Task: estimate the DFT (PBEsol) result for Ca$_2$NbO$_6$Ti (#123).
Answer: volume of the unit cell 120.1 Å³ and number of formula units Z 1

Q: What does rigid-ion Morse (force field) give for CaO$_6$Sc$_2$Zr (#146)?
A: The volume of the unit cell (hexagonal axes, Z = 3) is 378.9 Å³.

Task: estimate the r2SCAN meta-GGA result for Eu$_3$Ni$_6$Si$_2$ (#229).
Answer: volume of the unit cell (Z = 4) 691.7 Å³

Q: What does PET-OMat-S (machine-learned potential) give for Ag$_3$Hf$_2$Ni (#99)?
A: The volume of the unit cell (6 atoms) is 105.5 Å³.

Task: estimate the r2SCAN+D3(BJ) result for C$_{12}$H$_4$I$_4$Te$_2$S$_4$ (#2).
Answer: volume of the unit cell 515.6 Å³ and number of atoms in the cell 26

Task: estimate the PET-MAD-S 1.6 (machine-learned potential) result for AlCuMo$_6$ (#200).
Answer: volume of the unit cell 118.8 Å³ and number of formula units Z 1

Task: estimate the r2SCAN+rVV10 result for BaBiPbTl (#47).
Answer: volume of the unit cell (Z = 1) 132.0 Å³

Q: What does r2SCAN+D4 give for ordered Mg$_{0.5}$Zn$_{0.5}$Te$_{0.25}$S$_{0.75}$ (#8)?
A: The volume of the unit cell (16 atoms) is 369.1 Å³ and the volume per atom is 23.07 Å³.

Task: estimate the r2SCAN+D3(BJ) result for Ge$_2$NbSb (#156).
Answer: volume of the unit cell 291.8 Å³, number of atoms in the cell 12 and volume per atom 24.32 Å³

Q: What does DFT (PBEsol) give for CoPTa (#62)?
A: The volume of the unit cell is 148.2 Å³ and the number of atoms in the cell is 12.

Task: estimate the r2SCAN meta-GGA result for HgO$_3$Sr$_2$ (#139).
Answer: volume of the unit cell 196.1 Å³ and number of atoms in the cell 12

Task: estimate the AM05 result for B$_4$GaP$_4$Sb (#82).
Answer: volume of the unit cell 287.1 Å³, number of formula units Z 2 and volume per atom 14.35 Å³